[PET-OMAD-S (machine-learned potential)] half-Heusler ScPdBi [F-43m]: unit cell volume = 264.5 Å³, number of formula units Z = 4
[SevenNet-0 (machine-learned potential)] tetragonal RuCo₃Al₄ [P4/mmm]: unit cell volume = 97.49 Å³, number of atoms in the cell = 8
[PBEsol] tetragonal Ti₂InSi [P4/mmm]: cell volume (4 atoms) = 64.90 Å³, volume per atom = 16.22 Å³
[PBEsol+D3(BJ)] TlNaAg2Se2 [P-3m1] (remark: doubtful: it relaxed to a cell whose proportions differ from the given one's by over 8%): unit cell volume (6 atoms) = 128.5 Å³
[r²SCAN] orthorhombic LaYZr₂O₇ [Imma]: volume of the conventional unit cell (44 atoms) = 605.4 Å³
[r2SCAN+D3(BJ)] cubic Mo₃Zn₂N [P4₁32]: conventional cell volume = 306.2 Å³, number of formula units Z = 4
[SevenNet-l3i5 (machine-learned potential)] Co3PdSi4 [R3]: volume of the conventional unit cell (hexagonal axes, 24 atoms) = 281.9 Å³, volume per atom = 11.75 Å³
[r2SCAN+rVV10] Cs2AgAlAs2 [P42/m]: unit-cell volume (Z = 2) = 385.4 Å³